{"compound": "orthorhombic Mn3Se5Si", "space_group": "C222", "method": "r²SCAN+rVV10", "cell volume V (Z = 12) [Å³]": 2641}
{"compound": "tetragonal ClCuMgN", "space_group": "I-4m2", "method": "PET-MAD-S 1.6 (machine-learned potential)", "cell volume V (Z = 4) [Å³]": 213.8, "volume per atom [Å³]": 13.36}
{"compound": "trigonal Cl6K2Pb", "space_group": "P-3m1", "method": "mBEEF", "cell volume V [Å³]": 268.3, "number of atoms in the cell": 9}
{"compound": "cubic HfSi", "space_group": "Fm-3m", "method": "r2SCAN meta-GGA", "cell volume V (8 atoms) [Å³]": 152.7}
{"compound": "cubic AlO6OsPb2", "space_group": "Fm-3m", "method": "r²SCAN+rVV10", "cell volume V [Å³]": 467.6, "number of atoms in the cell": 40}
{"compound": "NiNb2O6", "space_group": "Pbcn", "method": "r²SCAN+U", "cell volume V (36 atoms) [Å³]": 403.2}
{"compound": "trigonal Ag3In2", "space_group": "P-3m1", "method": "r2SCAN meta-GGA", "cell volume V [Å³]": 105.6, "number of atoms in the cell": 5}
{"compound": "cubic O6Sr2TiZr", "space_group": "Fm-3m", "method": "DFT (PBE)", "cell volume V [Å³]": 533.5, "number of atoms in the cell": 40, "volume per atom [Å³]": 13.34}
{"compound": "monoclinic F8K2P", "space_group": "C2/m", "method": "r2SCAN meta-GGA", "cell volume V (22 atoms) [Å³]": 355.1}
{"compound": "rhombohedral Mn9NbZr2", "space_group": "R-3m", "method": "r2SCAN meta-GGA", "cell volume V (hexagonal axes, 36 atoms) [Å³]": 561.2, "volume per atom [Å³]": 15.59}
{"compound": "orthorhombic O5Ta2", "space_group": "Cmmm", "method": "MACE-MPA-0 (machine-learned potential)", "cell volume V [Å³]": 198.8, "number of atoms in the cell": 14, "volume per atom [Å³]": 14.20}
{"compound": "rhombohedral IrPtTe3", "space_group": "R-3m", "method": "r²SCAN+rVV10", "cell volume V (hexagonal axes) [Å³]": 712.2, "number of atoms in the cell": 30}